With r²SCAN+U+rVV10, we obtain for tetragonal MnAu2I4 (manganese gold iodide) (#121) a me* in the ab plane of 0.22 m₀ and an electron effective mass along the c axis of 0.29 m₀.
Calculations on hexagonal Ta4CdC2 (tantalum cadmium carbide) (#194) with r2SCAN yield an enthalpy of formation of -0.50 eV/atom.
With r²SCAN+U, we obtain for triclinic Sr6Cr2RuO12 (strontium chromium ruthenium oxide) (#2) a conduction-band effective mass along the [10−1] axis of 1.4 m₀ and an effective electron mass at 25° to the [101] direction of 21 m₀.
With r2SCAN, we obtain for monoclinic Ba-Mg-Ag compound Ba3Mg2Ag4 (#12) a Vzz(Mg) of 0.29 ×10²¹ V/m², a Mg quadrupolar asymmetry parameter ηQ of 0.87, a Mg NQCC (absolute value) of 1.38 MHz and a highest pure quadrupole resonance frequency of magnesium of 0.374 MHz.